* Hf2V3Co (#166), ε_[11-20] = +2%, uniaxial: SevenNet-0 (machine-learned potential) lowest optical phonon at the zone centre (negative if imaginary) 47.07 cm⁻¹